With BLYP, we obtain for FeGeO6H6 [P1, triclinic] (remark: in the model cell's axes, which needn't be the real crystal's) a C11 of 128 GPa, a C12 of 33.0 GPa, a C13 of 34.3 GPa, a C33 of 134 GPa, a C44 of 35.2 GPa and a C66 of 35.9 GPa.